[r²SCAN] hafnium niobium oxide HfNbO4 (P21/c, no. 14): compression modulus = 235 GPa
[MACE-MPA-0 (machine-learned potential)] K2TlPO4 (Imm2, no. 44): Hill-averaged shear modulus G_H = 11.75 GPa, Young's modulus (Voigt–Reuss–Hill average) = 31.41 GPa, Poisson's ratio (Voigt–Reuss–Hill average) = 0.337, longitudinal wave velocity of the polycrystalline aggregate = 3.332 km/s, aggregate shear-wave velocity V_S = 1.652 km/s, Θ_D (elastic) = 209.8 K